Within r2SCAN+rVV10, K<sub>8</sub>I<sub>3</sub>BrCl<sub>4</sub> (space group #166) is found to have an energy above the convex hull of 19 meV/atom, an E<sub>coh</sub> per atom of 3.16 eV per atom, a ρ<sub>calc</sub> of 2.69 g cm⁻³ and an E<sub>form</sub> (SOC) of -2.002 eV per atom.